r²SCAN+rVV10 gives Pd1 Te2 Y6 in P-62m a number of electrons per f.u. not assigned to any atom of 0.11.
r²SCAN+rVV10 predicts that Ba7SbSe5 in Cmcm has a number of electrons per f.u. not assigned to any atom of 0.17.
DFT-r2SCAN gives Hf4 Sc3 in P63/m a number of electrons per f.u. not assigned to any atom of 0.03.
r²SCAN+rVV10 gives Bi1 Sc2 Yb1 in Cmcm a number of electrons per f.u. not assigned to any atom of 0.49.
DFT-r2SCAN gives Ga1 Si2 Y5 in I4/mcm a number of electrons per f.u. not assigned to any atom of 0.07.
r²SCAN+rVV10 predicts that Cl5 Cs12 O3 in P-62m has a number of electrons per f.u. not assigned to any atom of 0.33.
DFT-r2SCAN predicts that Mg18In11 in Cm has a number of electrons per f.u. not assigned to any atom of 0.77.